Calculated properties

r2SCAN+rVV10 gives ordered InSe0.25S0.75 (Pmn21, orthorhombic) an in-plane m_e* of 0.46 m_0, an electron density-of-states effective mass of 0.50 m_0, a N_c at 300 K of 8.9e+18 cm^-3, an energy offset of the second conduction band from the first of 0.59 eV, a hole mass of 1.1 m_0 and a m_h* (∥ layers) of 1.1 m_0.
r2SCAN+U predicts that K2InMoF6 (Pmmn) has an in-plane m_e* of 1.3 m_0, an electron density-of-states effective mass of 2.8 m_0, a N_c at 300 K of 1.2e+20 cm^-3, a splitting between the lowest CB and the next like-spin CB of 0.00 eV, an energy of the opposite-spin conduction band minimum above the CBM of 0.00 eV and a hole mass of 7.9 m_0.
r2SCAN+rVV10 gives C6H5AgN2S (P212121, orthorhombic) an in-plane m_e* of 13 m_0, an electron density-of-states effective mass of 9.7 m_0, a N_c at 300 K of 7.6e+20 cm^-3, an energy offset of the second conduction band from the first of 0.00 eV, a hole mass of 1.6 m_0 and a m_h* (∥ layers) of 1.1 m_0.
r2SCAN+rVV10 gives Cl3H2Na (P21/m, monoclinic) an in-plane m_e* of 0.53 m_0, an electron density-of-states effective mass of 0.53 m_0, a N_c at 300 K of 9.6e+18 cm^-3, an energy offset of the second conduction band from the first of 0.51 eV, a hole mass of 2.9 m_0 and a m_h* (∥ layers) of 2.0 m_0.